compound, symmetry, functional, cell volume V (18 atoms) [Å³], volume per atom [Å³]
Ta2WGe2Si4, C222, BEEF-vdW, 267.6, 14.87